First-principles data

Task: estimate the r2SCAN meta-GGA result for Ga1 Pt1 Sr1 Zn1 in R3m, #160.
Answer: luminous transmittance of a 10 nm thick film 52 %, hyperbolic spectral bandwidth Δ(ħω) 0.00 eV and average interband dielectric loss factor ε″ over the 800–2500 nm band 32